With HSE06 with spin–orbit coupling, we obtain for CB electrons in monoclinic GeO2 in C2 a S at carrier concentration 1e+18 cm⁻³ and T = 300 K of -398 μV/K, a S at carrier concentration 1e+19 cm⁻³ and T = 300 K of -208 μV/K and a S at carrier concentration 1e+20 cm⁻³ and T = 300 K of -66 μV/K.
Calculations on cubic ScFe4Ru in F-43m with DFT-r2SCAN yield a stiffness coefficient c11 of 287 GPa, a stiffness coefficient c12 of 118 GPa and a stiffness coefficient c44 of 91.4 GPa.
Calculations on NASICON-type Na4Zr2Si3O12 with DFT-r2SCAN yield an energy above hull (E_hull) of 2 meV/atom, an E_coh of 6.02 eV/atom and a density of 3.39 g/cc.
With r²SCAN with spin–orbit coupling, we obtain for electrons in FeB-type HfSi in Pnma (remark: The undoped crystal's own electrons and holes change the coefficient by 10 μV/K or more up to 10²¹ per cm³ at 300 K, up to 10²¹ at 600 K and up to 10²¹ at 900 K, and the second set's often at heavier doping and lower temperature too. Those values hang on the overlap, and on giving electrons and holes the same relaxation time. HSE06 gives these bands no gap) a S at carrier concentration 1e+18 cm⁻³ and T = 900 K of -30 μV/K, a S at carrier concentration 1e+19 cm⁻³ and T = 900 K of -30 μV/K, a S at carrier concentration 1e+20 cm⁻³ and T = 900 K of -32 μV/K and a S at carrier concentration 1e+21 cm⁻³ and T = 900 K of -44 μV/K.
With r²SCAN+rVV10, we obtain for monoclinic K2NaNpCl6 in P21/c a formation energy per atom of -2.4 eV/atom.
Calculations on a native cadmium interstitial (Cd_i) in tetragonal Rb2CdCl4 in I4/mmm (in the growth limit that most favours this defect) with r²SCAN+rVV10 with HSE06 band edges (remark: further charges may be stable) yield a defect formation energy with EF halfway between the VBM and CBM of -0.36 eV.
Calculations on a freestanding sheet of rhombohedral Pt3NiO8 in R-3m (layer number N = 1) with DFT-HSE06 yield a calculated Eg (direct) of 2.298 eV.
Calculations on Tl2LiAgThO4 in Cm with DFT-r2SCAN yield a hole eff. mass (directional harmonic avg.) of 0.773 m₀.